DFT results

With r²SCAN, we obtain for Ca3Ge2Si2 in C2/m a ⟨V_Bader⟩(Ca) of 14.8 Å³, a ⟨V_Bader⟩(Ge) of 33.3 Å³ and a ⟨V_Bader⟩(Si) of 25.7 Å³. Calculations on YLaGeS in R3m, rhombohedral with r²SCAN+rVV10 yield a ⟨V_Bader⟩(La) of 22.7 Å³, a ⟨V_Bader⟩(Y) of 16.3 Å³, a ⟨V_Bader⟩(Ge) of 34.1 Å³ and a ⟨V_Bader⟩(S) of 29.8 Å³. Calculations on LaIn2Ge2 in P-3m1 with r²SCAN yield a ⟨V_Bader⟩(La) of 24.4 Å³, a ⟨V_Bader⟩(In) of 24.8 Å³ and a ⟨V_Bader⟩(Ge) of 28.4 Å³. Calculations on BaAg2As2 in I4/mmm with r²SCAN yield a ⟨V_Bader⟩(Ba) of 26.1 Å³, a ⟨V_Bader⟩(Ag) of 20.8 Å³ and a ⟨V_Bader⟩(As) of 25.0 Å³. With r²SCAN+rVV10, we obtain for SrRaCl4 in P4/mmm, tetragonal a ⟨V_Bader⟩(Ra) of 29.9 Å³, a ⟨V_Bader⟩(Sr) of 19.3 Å³ and a ⟨V_Bader⟩(Cl) of 32.9 Å³. Calculations on Sc6Sb5Te in C2/m, monoclinic with r²SCAN+rVV10 yield a ⟨V_Bader⟩(Sc) of 12.2 Å³, a ⟨V_Bader⟩(Sb) of 38.1 Å³ and a ⟨V_Bader⟩(Te) of 37.7 Å³. Calculations on CuK2F4 in I4/mmm, tetragonal with r²SCAN+U yield a ⟨V_Bader⟩(K) of 19.1 Å³, a ⟨V_Bader⟩(Cu) of 8.4 Å³ and a ⟨V_Bader⟩(F) of 14.9 Å³. With r²SCAN, we obtain for Rh2ScP2 in I4/mmm, tetragonal a ⟨V_Bader⟩(Sc) of 11.0 Å³, a ⟨V_Bader⟩(Rh) of 15.9 Å³ and a ⟨V_Bader⟩(P) of 15.1 Å³. With r²SCAN, we obtain for NiSc2 in Pnma, orthorhombic a ⟨V_Bader⟩(Sc) of 13.0 Å³ and a ⟨V_Bader⟩(Ni) of 30.0 Å³. Calculations on Y2SrSi6 in P6/mmm, hexagonal with r²SCAN yield a ⟨V_Bader⟩(Sr) of 17.2 Å³, a ⟨V_Bader⟩(Y) of 16.2 Å³ and a ⟨V_Bader⟩(Si) of 21.9 Å³. Calculations on InZnRh2Sr2 in Ibam, orthorhombic with r²SCAN yield a ⟨V_Bader⟩(Sr) of 21.3 Å³, a ⟨V_Bader⟩(Rh) of 31.9 Å³, a ⟨V_Bader⟩(Zn) of 15.8 Å³ and a ⟨V_Bader⟩(In) of 20.6 Å³. With r²SCAN, we obtain for PdIrLa3 in P-1, triclinic a ⟨V_Bader⟩(La) of 28.1 Å³, a ⟨V_Bader⟩(Ir) of 31.5 Å³ and a ⟨V_Bader⟩(Pd) of 31.1 Å³. With r²SCAN, we obtain for Zn8Pt3 in C2/m, monoclinic a ⟨V_Bader⟩(Pt) of 20.1 Å³ and a ⟨V_Bader⟩(Zn) of 11.7 Å³. With r²SCAN+rVV10, we obtain for CaRbCl3 in I4/mcm, tetragonal a ⟨V_Bader⟩(Rb) of 29.6 Å³, a ⟨V_Bader⟩(Ca) of 12.7 Å³ and a ⟨V_Bader⟩(Cl) of 34.9 Å³. With r²SCAN, we obtain for AlPd in P213, cubic a ⟨V_Bader⟩(Pd) of 22.2 Å³ and a ⟨V_Bader⟩(Al) of 6.6 Å³. With r²SCAN+rVV10, we obtain for Sb11S18 in P1, triclinic a ⟨V_Bader⟩(Sb) of 21.2 Å³ and a ⟨V_Bader⟩(S) of 27.8 Å³. Calculations on InZn3La4 in R-3m, rhombohedral with r²SCAN yield a ⟨V_Bader⟩(La) of 26.0 Å³, a ⟨V_Bader⟩(Zn) of 27.4 Å³ and a ⟨V_Bader⟩(In) of 35.0 Å³. Calculations on LaRbSiS4 in Pnma, orthorhombic with r²SCAN+rVV10 yield a ⟨V_Bader⟩(Rb) of 28.3 Å³, a ⟨V_Bader⟩(La) of 20.9 Å³, a ⟨V_Bader⟩(Si) of 5.4 Å³ and a ⟨V_Bader⟩(S) of 32.3 Å³. Calculations on CoAgFr2F6 in Immm, orthorhombic with r²SCAN+U yield a ⟨V_Bader⟩(Fr) of 33.8 Å³, a ⟨V_Bader⟩(Ag) of 19.3 Å³, a ⟨V_Bader⟩(Co) of 7.3 Å³ and a ⟨V_Bader⟩(F) of 13.7 Å³. Calculations on Mg2BiLiNa2O6 in C2/m, monoclinic with r²SCAN yield a ⟨V_Bader⟩(Na) of 7.4 Å³, a ⟨V_Bader⟩(Li) of 3.6 Å³, a ⟨V_Bader⟩(Bi) of 12.4 Å³, a ⟨V_Bader⟩(Mg) of 4.7 Å³ and a ⟨V_Bader⟩(O) of 15.4 Å³. Calculations on Ra2LiAtO6 in Fm-3m, cubic with r²SCAN yield a ⟨V_Bader⟩(Li) of 3.5 Å³, a ⟨V_Bader⟩(Ra) of 25.5 Å³, a ⟨V_Bader⟩(At) of 10.9 Å³ and a ⟨V_Bader⟩(O) of 14.7 Å³. With r²SCAN+rVV10, we obtain for CsCe2CuSeS3 in Cmcm a ⟨V_Bader⟩(Cs) of 35.0 Å³, a ⟨V_Bader⟩(Ce) of 20.7 Å³, a ⟨V_Bader⟩(Cu) of 14.2 Å³, a ⟨V_Bader⟩(Se) of 39.2 Å³ and a ⟨V_Bader⟩(S) of 28.8 Å³. With r²SCAN, we obtain for CuNaSe in P4/nmm, tetragonal a ⟨V_Bader⟩(Na) of 9.3 Å³, a ⟨V_Bader⟩(Cu) of 13.8 Å³ and a ⟨V_Bader⟩(Se) of 32.9 Å³. Calculations on In2Ca4N in I41/amd, tetragonal with r²SCAN yield a ⟨V_Bader⟩(Ca) of 15.3 Å³, a ⟨V_Bader⟩(In) of 46.1 Å³ and a ⟨V_Bader⟩(N) of 20.5 Å³.